Compound & Space group & Case & Method & Remark & Result & measured \\
\hline
Al$_{2}$Ga$_{3}$N$_{4}$P & R3m & -1% equibiaxial strain in (10-10) & DFT (r2SCAN) & - & lattice constant c 40.34 Å; density 4.715 g cm⁻³; mean NN distance 1.945 Å; d$_{min}$(N–first shell) 1.880 Å; distance from nitrogen to the furthest atom in its first coordination sphere 1.986 Å; strain perpendicular to the (10-10) plane 0.709 % & - \\
intermetallic Ag$_{3}$PdNi & P2/m & external pressure of 16 GPa & EAM (force field) & without LO-TO splitting & highest-frequency Γ mode without LO–TO splitting 265 cm⁻¹ & - \\
C16H13ClN2S & P-1 & - & r2SCAN+rVV10 & - & CBM effective mass 16.00 m_e & - \\
intermetallic Y$_{4}$RuAu$_{3}$ & P4/mmm & - & DFT (r2SCAN) & - & hyperbolic bandwidth 0.00 eV; mean interband ε″ (800–2500 nm) 27 & - \\
film of scandium oxysulfide (0001) (P6$_{3}$/mmc) on indium phosphide (100) (F-43m) & - & - & r2SCAN+rVV10 & - & ideal work of separation 0.44 J m-2; closest atomic contact across the interface 2.30 Å; interface dipole Δ -0.56 eV & - \\
cesium rubidium calcium chloride (CsRbCaCl$_{4}$) & I4mm & +1.2% equibiaxial strain in (001) & PET-OMat-S (machine-learned potential) & - & average volume per atom 36 Å^3/atom & - \\
potassium silver copper oxide (KAg$_{2}$CuO$_{2}$) & I4/mmm & same cell size and shape as KNa$_{2}$CuO$_{2}$ & hybrid DFT (HSE06) & doubtful & calculated minimum direct energy gap 2.707 eV & - \\
Cu2InAlS4 & I-42m & S vacancy, in the growth that favours it most & r2SCAN with HSE06 band edges & further charges may be stable & defect formation energy at mid-gap 1.73 eV & - \\
post-perovskite MgGeO3 & Cmcm & electrons & r2SCAN+SOC & - & (PF/τ)_max (300 K) 2.3 ×10¹⁰ W/(m K² s); (PF/τ)_max (600 K) 6.5 ×10¹⁰ W/(m K² s); (PF/τ)_max (900 K) 12 ×10¹⁰ W/(m K² s) & - \\
Ba3GdRu2O9 & P63/mmc & - & DFT (r2SCAN) & - & centroid of the Ba-projected phonon DOS 88 cm⁻¹; centroid of the Gd-projected phonon DOS 151 cm⁻¹; centroid of the Ru-projected phonon DOS 266 cm⁻¹; centroid of the O-projected phonon DOS 374 cm⁻¹ & - \\
potassium praseodymium titanium oxide (KPrTiO$_{4}$) & P4/nmm & - & DFT (r2SCAN) & 4f levels left out & energy above the convex hull 0.0 meV atom⁻¹; density 4.94 g cm⁻³ & - \\
CsCl-type TlI & Pm-3m & - & revTPSS & - & formation energy per atom -0.6 eV atom⁻¹ & TlI (Cmcm): formation enthalpy = -124 kJ/mol \\